When YScPd2 (Fm-3m) is calculated with r²SCAN, the cell volume V (Z = 4) is 315.0 Å³.
We ran r²SCAN on MgH2SO5 (C2/c) and found that its unit cell volume is 355.7 Å³ and its number of atoms in the cell is 36.
When LiBi3O4At2 (Amm2) is calculated with r2SCAN+D3(BJ), the cell volume V (20 atoms) is 425.5 Å³ and the volume per atom is 21.28 Å³.
When Al2Ga2N2AsSb (Pmm2) is calculated with HSE, the conventional cell volume is 146.3 Å³ and the number of atoms in the cell is 8.
When Nd3InS6 (Pnnm) is calculated with r²SCAN, the volume of the unit cell is 924.0 Å³ and the number of formula units Z is 4.
When Ag2SnTe3 (Cmc21) is calculated with r2SCAN+rVV10, the unit-cell volume is 791.3 Å³, the number of formula units Z is 4 and the volume per atom is 32.97 Å³.
When AcIr4B4 (P42/n) is calculated with r²SCAN, the volume of the conventional unit cell is 241.7 Å³ and the number of atoms in the cell is 18.
When BaGe3S4 (Cmmm) is calculated with PET-OMat-S (machine-learned potential), the unit cell volume is 378.5 Å³ and the number of formula units Z is 2.